Simulation summary

* CsLuMnSe3 in Cmcm: r²SCAN+rVV10 centroid of the occupied Mn 3d PDOS (E_VBM = 0) -2.44 eV, electron occupation of the 4p subshell per selenium atom 4.9, centroid of the occupied Se 4p PDOS (E_VBM = 0) -2.05 eV